Bi5Ir2O12 (C2/m) by r²SCAN → bulk modulus B_0 120 GPa
YScIn2N4 (I4/mmm), under 16 GPa by PET-OMat-S+D3(BJ) (machine-learned potential) → minimum optical phonon frequency ω_min at the Γ point (imaginary modes negative) 126.7 cm^-1
Mg2NiAs2 (P6_3/mmc) by r²SCAN → partial DOS of Ni 3d states at E_F per eV and Ni atom 1.02, partial DOS of As 4s states at E_F per eV and As atom 0.013, partial DOS of As 4p states at E_F per eV and As atom 0.87
ZrAl (Pbcm) by r²SCAN → reflectance at 450 nm 49 %, reflectance at 550 nm 53 %, reflectance at 633 nm 54 %, reflectance at 650 nm 54 %
YAlB4 (Pbam) by r²SCAN → stiffness matrix element C44 106 GPa, stiffness matrix element C55 107 GPa, stiffness matrix element C66 225 GPa
FeCo7 (Im-3m) by r2SCAN+rVV10 → theoretical density 8.88 g/cm3, decomposition energy ΔE_d (compound minus competing phases) 4 meV/atom, cohesive energy 5.03 eV/atom, total DOS at the Fermi energy 0.83 per eV per atom
BaInAl (Pnma) by r²SCAN → volume-normalised absorption cross-section of a small spherical particle in water over 400–700 nm 11 μm²/μm³, volume-normalised absorption cross-section of a small spherical particle in water over 700–1350 nm 3.4 μm²/μm³
PdPtZn2 (P4/mmm) by r²SCAN → stiffness matrix element C11 256 GPa, stiffness matrix element C12 138 GPa, stiffness matrix element C13 152 GPa, stiffness matrix element C33 216 GPa, stiffness matrix element C44 86.6 GPa, stiffness matrix element C66 91.9 GPa
TaAu, (101)-oriented slab, t_film ≈ 12 Å, surface ∥ parent {111}_cubic, outermost Ta → Nb by HSE → calculated bandgap 0.00 eV
Nb5Ru6Pt (Immm) by r²SCAN → bulk modulus B_0 255 GPa
Np2SnCl8 (C2/m) by r2SCAN+rVV10 → m(Np) 3.70 Bohr magnetons
RbTlF4 (Pbcm) by r²SCAN → n(F 2p) per atom summed over filled states 5.6, VBM-referenced center of mass of the occupied F 2p partial DOS -1.41 eV
PtB (P-1) by r²SCAN → intraband plasma frequency 5.47 eV, Fermi-surface rms average of v_F 8.15 ×10⁵ m/s, ρλ 14.7 ×10⁻¹⁶ Ω m², lowest plasma frequency ω_p 4.37 eV, maximum plasma energy ħω_p 6.23 eV, ρλ product along the best axis 11.3 ×10⁻¹⁶ Ω m²
thortveitite-type scandium pyrogermanate (C2/m), V(Sc) migration, ion charge: 3, path: the easiest by r2SCAN on a learned potential's paths → diffusion barrier 1.74 eV
MgGa2SiN4 (I-42m), under 9 GPa by r2SCAN+D3(BJ) (remark: without LO-TO splitting) → highest-frequency Γ mode without LO–TO splitting 857 cm^-1
Ag3TiS4 (I-42m) by r²SCAN → reflectance at 450 nm 30 %, reflectance at 550 nm 27 %, reflectance at 633 nm 22 %, reflectance at 650 nm 21 %
CoSn-type RhPb by r2SCAN+rVV10 → magnetization M 0.00 μB/atom
B6O (01-12) covered by Ni (100) by r2SCAN+rVV10 → shortest interatomic distance across the interface 1.91 angstrom, interface dipole Δ 0.0486 eV
calcium hydroxychloride (P6_3mc) by r²SCAN (remark: without LO-TO splitting) → highest-frequency Γ mode without LO–TO splitting 3752 cm^-1
Ag (111) contact to 1L-GaTe by r2SCAN+rVV10 → work of separation without relaxation 0.631 J/m², interfacial spacing 2.751 angstrom, contact work function 4.279 eV
Mg6Sn2Si (Immm), hole carriers by HSE06 + SOC → thermopower at 900 K for a doping level of 1e+18 cm⁻³ -105 μV K⁻¹, thermopower at 900 K for a doping level of 1e+19 cm⁻³ -17 μV K⁻¹, thermopower at 900 K for a doping level of 1e+20 cm⁻³ 216 μV K⁻¹, thermopower at 900 K for a doping level of 1e+21 cm⁻³ 96 μV K⁻¹
Na4MnO4 (P-1) by r2SCAN+U → electron effective mass at 2° from the normal to the bc plane 2.2 m0, electron effective mass at 20° from the b axis 2.7 m0, electron mass 18° off the c-axis 10 m0
VFeNiRu (Pmmm) by r²SCAN → volume per atom 12.3 Å^3/atom
RbPdRu2O8 (C2/m) by r²SCAN → effective mass of electrons 2.10 m0